Computed values

When B4C3Ti5 [P-3m1, no. 164] is calculated with DFT (r2SCAN), the phonon-limited resistivity at 300 K along the most conductive direction (r2SCAN) is 12.02 micro-ohm cm, the ratio of the largest to the smallest principal resistivity calculated with r2SCAN is 1.02, the electrical resistivity due to phonon scattering at 77 K, calculated with Ziman's formula and the r2SCAN functional is 0.37 micro-ohm cm, the temperature coefficient of resistivity (TCR) due to electron-phonon scattering at 300 K, calculated with r2SCAN is 0.545 % per K, the Drude relaxation time at 300 K (r2SCAN) is 31.9 fs and the Drude plasma frequency calculated with r2SCAN is 3.56 eV.
We ran DFT (r2SCAN) on Mg3PN [Pnma] and found that its Pugh's ratio B/G is 1.27, its longitudinal sound velocity vL is 8.51 km/s, its transverse elastic wave velocity vt is 5.28 km/s, its average sound speed v_avg is 5.82 km/s, its Debye characteristic temperature is 712 K and its κ_min is 1.8 W/(m·K).
When AlN5Ti4 [R-3m, no. 166] (spin-orbit: if heavy) is calculated with linear response in r²SCAN, the λep is 0.67.
When Co2Ni3Pt3Al4 [Pm] (1 + 1 superlattice) is calculated with PET-OMat-S (machine-learned potential), the V/N is 13.0 Å³/atom.
We ran hybrid DFT (HSE06) on Cl6CsInNi [P312, no. 149] and found that its calculated direct band gap is 5.00 eV.
When CoNiPt2 [Pmm2, no. 25] is calculated with EAM (force field), the bulk modulus is 224 GPa.
We ran r²SCAN+rVV10 on PbTi2Zn [P4/mmm, no. 123] (lattice fixed to that of Ti2ZnGa) and found that its calculated bandgap is 0.00 eV.
We ran DFT (r2SCAN) on a (0 0 1)-oriented BSc5Se4 surface [I4/m, no. 87] (outermost layer BSc5Se4, subsurface BSc5Se4) and found that its E_vac − EF is 3.15 eV.